Computed values

La4Ge3 [I-43d]; ab initio molecular dynamics (r2SCAN+rVV10, at a learned potential's melting point); heat of fusion by ab initio dynamics 205.8 kJ/mol; change of volume on melting 2.9 %; volume of the crystal at the calculated melting point, by ab initio dynamics 31.38 Å³ per atom; density of the melt at the calculated melting point, by ab initio dynamics 5.68 g/cm³; mean diffusion coefficient of the melt's atoms at the calculated melting point, by ab initio dynamics 2.9 10⁻⁵ cm²/s; density of states at the Fermi level of the melt at the calculated melting point, by ab initio dynamics 0.84 per eV and atom
tetragonal Nb5Ge3; ab initio molecular dynamics (r2SCAN, at a learned potential's melting point); heat of fusion by ab initio dynamics 359.2 kJ/mol; change of volume on melting 8.1 %; volume of the crystal at the calculated melting point, by ab initio dynamics 17.95 Å³ per atom; density of the melt at the calculated melting point, by ab initio dynamics 7.30 g/cm³; mean diffusion coefficient of the melt's atoms at the calculated melting point, by ab initio dynamics 2.3 10⁻⁵ cm²/s; density of states at the Fermi level of the melt at the calculated melting point, by ab initio dynamics 0.78 per eV and atom
Ti3MoGa2 [Cmmm]; ab initio molecular dynamics (r2SCAN, at a learned potential's melting point); heat of fusion by ab initio dynamics 200.4 kJ/mol; change of volume on melting 7.2 %; volume of the crystal at the calculated melting point, by ab initio dynamics 16.41 Å³ per atom; density of the melt at the calculated melting point, by ab initio dynamics 5.96 g/cm³; mean diffusion coefficient of the melt's atoms at the calculated melting point, by ab initio dynamics 1.0 10⁻⁵ cm²/s; density of states at the Fermi level of the melt at the calculated melting point, by ab initio dynamics 0.98 per eV and atom
LaGe [Cmcm]; ab initio molecular dynamics (r2SCAN, at a learned potential's melting point); heat of fusion by ab initio dynamics 38.6 kJ/mol; change of volume on melting 6.4 %; volume of the crystal at the calculated melting point, by ab initio dynamics 29.21 Å³ per atom; density of the melt at the calculated melting point, by ab initio dynamics 5.65 g/cm³; mean diffusion coefficient of the melt's atoms at the calculated melting point, by ab initio dynamics 1.3 10⁻⁵ cm²/s; density of states at the Fermi level of the melt at the calculated melting point, by ab initio dynamics 0.65 per eV and atom